Computed values

crystal & space group & method & result \\
\hline
cubic SrNaB$_{12}$ & Fm$\bar{3}$m, cubic & DFT-r2SCAN & states at the Fermi level per eV per atom of its element (Sr 4d) 0.033; states at the Fermi level per eV per atom of its element (B 2p) 0.12 \\
Pd2TaIn & P4/mmm & DFT-r2SCAN & states at the Fermi level per eV per atom of its element (Pd 4d) 0.31; states at the Fermi level per eV per atom of its element (Ta 5d) 1.18; states at the Fermi level per eV per atom of its element (In 5s) 0.070; states at the Fermi level per eV per atom of its element (In 5p) 0.39 \\
cubic AlTi$_7$ & Fm$\bar{3}$m, cubic & DFT-r2SCAN & states at the Fermi level per eV per atom of its element (Ti 3d) 1.15; states at the Fermi level per eV per atom of its element (Al 3p) 0.17 \\
tetragonal Ni$_5$HfGe & P4/mmm, tetragonal & DFT-r2SCAN & states at the Fermi level per eV per atom of its element (Hf 5d) 0.074; states at the Fermi level per eV per atom of its element (Ni 3d) 0.19; states at the Fermi level per eV per atom of its element (Ge 4s) 0.036; states at the Fermi level per eV per atom of its element (Ge 4p) 0.27 \\